At the DFT-HSE06 level, IrCo$_{2}$ [P$\bar{6}$m2] (remark: not the ground state; doubtful: the run may have ended in a false, metastable or unconverged electronic or spin state) shows a net moment per formula unit of 4.64 μB.
According to DFT-PBEsol, RuCo$_{6}$Zn [P4/mmm] (remark: doubtful; another spin order may be lower) has a net magnetic moment of 6.06 μB/formula unit.
At the LDA+SOC level, FeCoAl2 [P4/mmm] shows a total spin moment of 0.41 μB per formula unit.
At the DFT-PBEsol level, Mn$_{6}$Cu$_{2}$CO [P4/mmm] (remark: another spin order may be lower) shows a magnetic moment of 18.30 μB/formula unit.
According to DFT-r2SCAN, Li2CaLuMgAlN4 [P21/m] has a net magnetic moment of 0.00 μB per formula unit.
At the HSEsol level, CsLiZrS3 [Cmcm] shows a net moment per formula unit of 0.00 μB.
At the DFT-r2SCAN level, Tm$_{2}$SeS$_{2}$ [C2] (remark: 4f moments left out) shows a net magnetic moment of 0.00 μB/formula unit.
According to r²SCAN+rVV10, LaPtP [I4$_{1}$md] has a magnetic moment of 0.00 μB per formula unit.